First-principles data

Calculations on monoclinic LiPaS3 [C2/m] with r2SCAN with spin–orbit coupling yield a r2SCAN gap with the coupling of 1.89 eV.